First-principles data

Within r²SCAN, cubic MgAl3 (Pm-3m) is found to have an E above hull of 18 meV/atom, a cohesive energy (E_coh) of 3.11 eV per atom, a N(EF) of 0.33 per eV per atom, an unrenormalised electronic heat capacity coefficient of 3.16 mJ/(mol K²) and a theoretical density of 2.53 g/cc.
Within r²SCAN, rhombohedral CuHPO4 (R-3) is found to have a Cv (T = 50 K) of 16.1 J/(mol K), a Cv (T = 100 K) of 42.7 J/(mol K), a Cv (T = 200 K) of 80.5 J/(mol K), a Cv (T = 298 K) of 105.0 J/(mol K), a Cv (T = 600 K) of 142.1 J/(mol K) and a Cv (T = 1000 K) of 157.5 J/(mol K).
Within PBEsol+DMFT, tetragonal Pd4PtAg4 (I4/mmm) (under uniaxial strain of -2% in the [001] direction) is found to have a Sommerfeld constant of 9.639 mJ/(mol K²).
Within r²SCAN, NiRhSn4 (I4/mcm) is found to have an E above hull of 109 meV/atom, a cohesive energy (E_coh) of 4.02 eV per atom, a N(EF) of 0.37 per eV per atom, an unrenormalised electronic heat capacity coefficient of 5.28 mJ/(mol K²), a theoretical density of 9.01 g/cc and a heat of formation with spin-orbit effects included of -0.162 eV per atom.
The (10-10) surface of TaWCo4 (P-3m1) (4.0 Å film) was studied in PBEsol+DMFT, where its Sommerfeld constant equals 48.978 mJ/(mol K²).
Within r2SCAN+rVV10, trigonal ordered Rb0.5K0.5HgAs (P-3m1) is found to have a Cv (T = 50 K) of 43.5 J/(mol K), a Cv (T = 100 K) of 62.4 J/(mol K), a Cv (T = 200 K) of 71.1 J/(mol K), a Cv (T = 298 K) of 73.2 J/(mol K), a Cv (T = 600 K) of 74.4 J/(mol K) and a Cv (T = 1000 K) of 74.7 J/(mol K).
Within PBEsol+DMFT, tetragonal Zr4Co3NiSi4 (I-42m) is found to have a Sommerfeld constant of 69.31 mJ/(mol K²).
Within r²SCAN, rhombohedral Ca2Pt6SnB (R-3m) is found to have an E above hull of 76 meV/atom, a cohesive energy (E_coh) of 5.54 eV per atom, a N(EF) of 0.22 per eV per atom, an unrenormalised electronic heat capacity coefficient of 5.1 mJ/(mol K²), a theoretical density of 12.32 g/cc and a heat of formation with spin-orbit effects included of -0.724 eV per atom.
Within r²SCAN, tetragonal Sr2ZnGa7 (P-4m2) is found to have an E above hull of 0.0 meV/atom, a cohesive energy (E_coh) of 2.96 eV per atom, a N(EF) of 0.26 per eV per atom, an unrenormalised electronic heat capacity coefficient of 6.1 mJ/(mol K²) and a theoretical density of 5.86 g/cc.
Within r²SCAN, monoclinic CuZn2F8 (C2/m) is found to have a vibrational contribution to the entropy at 50 K of 20 J/(mol K), a vibrational contribution to the entropy at 100 K of 69 J/(mol K), a vibrational contribution to the entropy at 200 K of 177 J/(mol K), a vibrational contribution to the entropy at 298 K of 264 J/(mol K), a vibrational contribution to the entropy at 600 K of 439 J/(mol K) and a vibrational contribution to the entropy at 1000 K of 575 J/(mol K).
tetragonal ScPd4Au3 (I4/mmm) was studied in r²SCAN, where its E above hull equals 9 meV/atom, its cohesive energy (E_coh) equals 4.35 eV per atom, its N(EF) equals 0.26 per eV per atom, its unrenormalised electronic heat capacity coefficient equals 4.96 mJ/(mol K²), its theoretical density equals 13.54 g/cc and its heat of formation with spin-orbit effects included equals -0.514 eV per atom.
Within r²SCAN, monoclinic NbSbO5 (C2/c) is found to have a Cv (T = 50 K) of 16.1 J/(mol K), a Cv (T = 100 K) of 49.7 J/(mol K), a Cv (T = 200 K) of 100.1 J/(mol K), a Cv (T = 298 K) of 127.4 J/(mol K), a Cv (T = 600 K) of 158.9 J/(mol K) and a Cv (T = 1000 K) of 168.7 J/(mol K).